Calculated properties

| Compound | Space group | System | Theory | Average surface energy of the two slab faces [J/m2] | Azimuthally averaged mean surface stress (tensile > 0) [N/m] |
|---|---|---|---|---|---|
| layered perovskite Sr$_{2}$MoO$_{4}$ | - | (101) slab, terminated by O over Sr and, on the other side, terminated by Sr over O | r2SCAN meta-GGA | 1.23 | 0.1 |
| monoclinic copper germanium selenide | Cc, monoclinic | (110) slab, terminated by Se over Cu and Se and, on the other side, terminated by Cu over Se and Cu | r2SCAN meta-GGA | 0.41 | 0.0 |
| tetragonal CaMnIrGe$_{2}$ | I$\bar{4}$m2, tetragonal | (101) slab, terminated by half a layer of Ca over Mn and, on the other side, terminated by half a layer of Ca over Ir | r2SCAN meta-GGA | 1.34 | 0.0 |
| hexagonal Y$_{3}$Mg$_{3}$PdGa$_{2}$ | P$\bar{6}$2m, hexagonal | (0001) slab, terminated by Mg$_{3}$Ga$_{2}$ over Y$_{3}$Pd and, on the other side, terminated by Y$_{3}$Pd over Mg$_{3}$Ga$_{2}$ | r2SCAN meta-GGA | 1.32 | 0.0 |